Formula & Space group & Theory & Result \\
\hline
Ca3Sn & Pnma & r2SCAN & unit cell volume (16 atoms) 509.4 Å³ \\
Ba$_{3}$W$_{2}$O$_{9}$ & R$\bar{3}$m, no. 166 & HSE06 & unit cell volume (hexagonal axes) 595.6 Å³; number of atoms in the cell 42 \\
AgAuCu$_{4}$I$_{4}$Br$_{4}$ & Imm2, no. 44 & PET-OMat-S (machine-learned potential) & unit cell volume 850.9 Å³; number of atoms in the cell 28 \\
Ba2TiOF6 & Cc & PBEsol & unit cell volume (Z = 4) 602.8 Å³; volume per atom 15.07 Å³ \\
SnC & R-3m & LDA & unit cell volume (hexagonal axes) 190.9 Å³; number of formula units Z 6; volume per atom 15.91 Å³ \\
α-lanthanum metaborate & - & PBEsol & unit cell volume 416.8 Å³; number of atoms in the cell 40; volume per atom 10.42 Å³ \\
AlN & Fm-3m & AM05 & unit cell volume 66.63 Å³; number of atoms in the cell 8 \\
MgGe2SnTe5 & P3m1 & rev-vdW-DF2 & unit cell volume 256.3 Å³; number of atoms in the cell 9 \\
Dy2PbTe & I41/amd & r²SCAN+rVV10 & unit cell volume (Z = 4) 475.2 Å³ \\
CdAl2O4 & Pnma & SevenNet-0 (machine-learned potential) & unit cell volume 272.3 Å³; number of atoms in the cell 28 \\
SnGeSi$_{2}$O$_{8}$ & Pmmm, no. 47 & MACE-MPA-0 (machine-learned potential) & unit cell volume 115.4 Å³; number of formula units Z 1 \\
Al$_{2}$B$_{2}$NAs$_{3}$ & Amm2, no. 38 & r2SCAN & unit cell volume 246.5 Å³; number of formula units Z 2; volume per atom 15.41 Å³ \\
NaTaTeO$_{6}$ & Imma, no. 74 & r2SCAN & unit cell volume 540.7 Å³; number of atoms in the cell 36 \\
Ta2V2GeSi & P4mm & r2SCAN & unit cell volume (6 atoms) 88.99 Å³; volume per atom 14.83 Å³ \\
half-Heusler NbCoSn & - & r²SCAN+rVV10 & unit cell volume 206.8 Å³; number of atoms in the cell 12; volume per atom 17.23 Å³ \\
SiSe (silicon monoselenide) & Cmc2$_{1}$, no. 36 & PET-OMAD-S+D3(BJ) (machine-learned potential) & unit cell volume 178.7 Å³; number of formula units Z 4 \\